First-principles data

r²SCAN+rVV10 run on Sn2In4Hg2SeS11 (C2/m, no. 12) finished: net moment = 0.00 μB/formula unit
DFT (r2SCAN) run on WSc3C4 (Immm, no. 71) finished: total magnetization = 0.00 μB per formula unit
r²SCAN+rVV10 run on Cu6La2Ca3 (R-3m, no. 166) finished: net moment per formula unit = 0.00 μB
r²SCAN+U run on Co3Zn2O8 (P63mc, no. 186) finished: magnetic moment = 0.00 μB/formula unit